First-principles data

Crystal, Theory, Remark, Electron barrier [eV], Hole barrier [eV]
ML WSi2N4 in contact with NiSi2(111), r2SCAN+rVV10 with HSE06 band edges, "this method failed a lab check: a barrier's change between two contacts, against spectra", 1.494, 1.20